Computed values

hexagonal lanthanum oxide, under uniaxial strain of +3% in the [11-20] direction by GGA-PBEsol → low-frequency dielectric constant 27.8 [experiment: unstrained La2O3 (P-3m1): static permittivity = 30 (approximate)]
FeIr5 (Amm2) by r2SCAN meta-GGA → total DOS at the Fermi energy calculated with SOC 0.93 per eV per atom, cohesive energy including spin-orbit coupling 6.11 eV/atom
kermesite (Sb2OS2) (P-1) by r2SCAN+rVV10 shifted to the HSE06 gap → refractive index for 589 nm light polarised at an angle of 39° to the a-axis 3.08, n (λ = 589 nm, E at 53° to c) 3.14, index of refraction along b at a wavelength of 589 nm 3.34 [experiment: refractive index = 2.75 (kermesite, at 589 nm, anisotropic crystal)]
6H SiC (0001)A with a cubic Cs<sub>2</sub>GeF<sub>6</sub> (111) overlayer, lattice match 2 by r2SCAN+rVV10 → separation work 0.798 J m-2, minimum interfacial distance 2.39 Å, dipole-induced potential shift at the interface -1.98 eV
Hf<sub>3</sub>O(11-23) (No. 167) by r2SCAN meta-GGA → workfunction 3.88 eV
Ta<sub>2</sub>NbTe<sub>6</sub> (No. 12) by r2SCAN+rVV10 → total DOS at the Fermi energy calculated with SOC 0.38 per eV per atom
Ti<sub>2</sub>CAs (No. 160) by HSE06 hybrid DFT → cell volume per atom 13.0 A^3/atom
Mg impurity on the Ga site at the Ag(110)/GaAs(110) interface, 2.2 × 10¹⁴ atoms per square centimeter by HSE06 hybrid DFT (remark: the reference site may not be converged; an idealized interface; the same calculation in r2SCAN failed its lab check on Si and Ge) → dopant energy at the interface relative to that in bulk GaAs -0.91 eV
CsNbB<sub>2</sub>O<sub>6</sub> (No. 31) by DFT-LDA → calculated smallest direct gap 3.33 eV
V<sub>3</sub>Ir/F-terminated diamond (100) Schottky junction by r2SCAN meta-GGA → specific interface energy γ<sub>i</sub> -1.15 J m-2
Mg<sub>2</sub>AlVN<sub>4</sub> (No. 82), temperature: 300 by r2SCAN+rVV10 → c-axis lattice thermal conductivity at room temperature from the Boltzmann transport equation with r2SCAN 64.16 W/mK
HfTaAl<sub>4</sub> (No. 216) by r2SCAN-L → density of states N(E) averaged over approximately E<sub>F</sub> ± 0.4 eV 0.462 states/eV per atom
MgTi6Pd12 (R-3) by r2SCAN meta-GGA → ħω_p 1.39 eV, Fermi velocity v<sub>F</sub> (rms) 1.24 ×10⁵ m/s, bulk resistivity × electron mean free path 34.8 ×10⁻¹⁶ Ω m², plasma frequency along the direction where it is lowest 1.32 eV, maximum plasma energy ħω_p 1.52 eV, product of resistivity and electron mean free path along the most favourable axis 29.5 ×10⁻¹⁶ Ω m²
Cs<sub>2</sub>AgAuCl<sub>6</sub> (No. 225) by r2SCAN+rVV10 → average imaginary part of the interband relative permittivity (800–2500 nm) 4.1
Cr2GaN (R3m), no spin by SOGGA → cell volume per atom 10.6 A^3/atom
Cs<sub>3</sub>LiPu<sub>2</sub>Br<sub>9</sub> (No. 164) by r2SCAN+rVV10 → minimum Li–Br interatomic distance 2.70 Å, minimum Pu–Br interatomic distance 2.85 Å, minimum Cs–Br interatomic distance 3.94 Å
Sc<sub>6</sub>TeO<sub>12</sub> (No. 148), Sb-for-Te substitution, in the growth environment that most promotes this defect by r2SCAN with HSE06 band edges (remark: further charges may be stable) → defect formation enthalpy with the Fermi energy at midgap -0.27 eV
EuB<sub>6</sub> (europium hexaboride) (No. 221) by GGA-PBE → incompressibility 153 GPa [experiment: bulk modulus = 157 GPa (single crystal, 298 K, X-ray compression)]
KBe2(BO3)F2 (R32) by r2SCAN meta-GGA → piezoelectric stress coefficient e<sub>33</sub> maximized over crystal orientation 0.02 C/m², maximum longitudinal piezoelectric strain coefficient 0.2 pC/N, maximum shear piezoelectric coefficient d 1.5 pC/N, hydrostatic piezoelectric strain coefficient (magnitude) 0.0 pC/N, max. longitudinal piezo voltage constant g 3.4 mV m/N, square of the maximum thickness-mode electromechanical coupling factor 0.0 %
CdTl<sub>4</sub>Sb<sub>4</sub>Se (No. 160) by r2SCAN meta-GGA → lowest zone-centre optic mode frequency (negative when imaginary) 18.27 1/cm
Cs<sub>2</sub>PbGe(21-31) (No. 146) by r2SCAN meta-GGA (remark: may be polar) → γ<sub>surf</sub> 0.23 J m-2
Tl<sub>2</sub>BiP<sub>2</sub>S<sub>7</sub> (No. 15), lattice parameters and atomic positions from r2SCAN+rVV10 by DD-r2SCANH with spin-orbit coupling → calculated VBM–CBM gap 2.53 eV
YPdGe(010) (No. 44), Pd termination above Ge by r2SCAN meta-GGA → workfunction 4.79 eV
Cu<sub>2</sub>HfSeS<sub>2</sub> (No. 12), free holes by r2SCAN with spin–orbit coupling (remark: The undoped crystal's own electrons and holes change the coefficient by 10 μV/K or more up to 10¹⁹ per cm³ at 900 K, and the second set's often at heavier doping and lower temperature too. Those values hang on the gap, and on giving electrons and holes the same relaxation time. r2SCAN usually makes a gap too narrow) → maximum power factor per unit relaxation time (PF/τ) at room temperature 10 ×10¹⁰ W/(m K² s), maximum power factor per unit relaxation time (PF/τ) at 600 K 27 ×10¹⁰ W/(m K² s), maximum power factor per unit relaxation time (PF/τ) at 900 K 41 ×10¹⁰ W/(m K² s)
ScCoPtIn (No. 216) by r2SCAN meta-GGA → total DOS at the Fermi energy calculated with SOC 0.27 per eV per atom
Cr2(PO4)Br (P21/c) by HSE06 hybrid DFT → calculated VBM–CBM gap 3.56 eV
ordered Ba<sub>0.5</sub>Ca<sub>0.5</sub>PtAs (No. 164) by r2SCAN meta-GGA → L* (CIELAB colour) 72, CIELAB a* 14, b* (CIELAB color) 12, CIE 1976 a,b chroma 19
SrCu<sub>4</sub>Zn<sub>2</sub> (No. 14) by r2SCAN meta-GGA → crystal density 7.12 g/cm³, formation energy ΔE<sub>cp</sub> relative to the most competing phases 45 meV atom⁻¹, cohesive energy per atom 3.00 eV/atom, Fermi-level density of states 0.35 per eV per atom
ZnSeO<sub>4</sub> (zinc selenate) (No. 82) by HSE06 hybrid DFT → calculated smallest direct gap 5.77 eV, calculated band gap including spin-orbit coupling 5.31 eV
La2WO6 (Pmn21), interstitial H by HSE06 hybrid DFT (remark: further charges may be stable) → trap level E<sub>t</sub> − E<sub>v</sub> (+1/−1) 3.61 eV, trap depth E<sub>c</sub> − E<sub>t</sub> (+1/−1) 0.73 eV
ordered Ga<sub>0.5</sub>Al<sub>1.5</sub>NP (No. 156) by MACE-MPA-0 (machine-learned potential) → lowest zone-centre optic mode frequency (negative when imaginary) 82.38 1/cm
Pd<sub>2</sub>AsTe (No. 187) by HSE06 hybrid DFT → cell volume per atom 19.4 A^3/atom